Computed values

| Formula | Symmetry | Theory | Remark | Formation energy [eV/atom] |
|---|---|---|---|---|
| Ta3SnSi | Cmmm | TM | doubtful: the cell isn't fully relaxed | -0.28 |
| F1 O3 Ta1 Zn1 | No. 2 | DFT-r2SCAN | - | -2.71 |